Calculated properties

compound, symmetry, system, theory, energy of formation [eV/atom]
MgCd2ZnTe4, R3m, R3m order with 30% unlike pairs, HSE06, -0.69